Calculated properties

tetragonal Fe1 Mn1 S2 (space group No. 115), absolute temperature 300 K by r2SCAN+rVV10 → phonon frequency below which 50% of the heat is carried for a grain size of 100 nm 67 cm-1, phonon frequency below which 90% of the heat is carried for a grain size of 100 nm 157 cm-1
monoclinic zirconium diselenide (space group No. 11), absolute temperature 600 K by r2SCAN → phonon frequency below which 50% of the heat is carried for a grain size of 100 nm 63 cm-1, phonon frequency below which 90% of the heat is carried for a grain size of 100 nm 153 cm-1